DFT results

Task: estimate the r2SCAN+rVV10 with HSE06 band edges result for a missing As atom (v_As) in GeAsSe [No. 52] (in the growth that favours it most).
Answer: formation energy with Fermi level in mid gap 1.88 eV